DFT results

Pt7Ni [Fm-3m, no. 225] / DFT-HSE06 (remark: doubtful: the run may have ended in a false, metastable or unconverged electronic or spin state) / cell volume 473.6 Å³ / number of formula units Z 4
CuGaW2O6 [R3, no. 146] / DFT-PBEsol / cell volume (hexagonal axes) 312.4 Å³ / number of formula units Z 3 / volume per atom 10.41 Å³
Li3ScP2 [P-3m1, no. 164] / DFT-r2SCAN / cell volume 87.90 Å³ / number of atoms in the cell 6
GaBN2 [P-4m2, no. 115] / DFT (LDA) / cell volume 32.96 Å³ / number of atoms in the cell 4
Mg2La2Pd [I4/mmm, no. 139] / DFT (LDA) / cell volume (10 atoms) 254.1 Å³
ordered NiGe0.5Si0.5 [P21, no. 4] / DFT (LDA) / cell volume (8 atoms) 93.18 Å³
Ta4WC5 [Immm] / PET-OMat-S (machine-learned potential) / cell volume 221.5 Å³ / number of atoms in the cell 20
Li3PSe4 [Pmn21, no. 31] / DFT-PBEsol / cell volume 361.6 Å³ / number of formula units Z 2
ordered Cs0.75Rb1.25O [Cm, no. 8] / DFT-PBEsol / cell volume 780.4 Å³ / number of atoms in the cell 24
Fe3Co2In3 [R3m] / DFT-r2SCAN / cell volume (hexagonal axes, 24 atoms) 353.5 Å³ / volume per atom 14.73 Å³
MgVCl6 [R-3] / MACE-MPA-0 (machine-learned potential) / cell volume (hexagonal axes) 553.7 Å³ / number of formula units Z 3
CaB2O4 [Cccm, no. 66] / DFT-PBEsol / cell volume 266.9 Å³ / number of formula units Z 4
TaAu2 [P4/nmm, no. 129] / DFT-r2SCAN / cell volume (Z = 2) 105.5 Å³
HfSnSe2Te2 [C2/m, no. 12] / r²SCAN-L (remark: doubtful: it relaxed to a cell whose proportions differ from the given one's by over 8%) / cell volume (Z = 2) 377.1 Å³
wurtzite MgTe [P63mc] / HSE06+D3 / cell volume (Z = 2) 132.4 Å³ / volume per atom 33.11 Å³
Sr2PtAuAl12 [I4/mmm, no. 139] / vdW-DF-C09 / cell volume 648.5 Å³ / number of atoms in the cell 32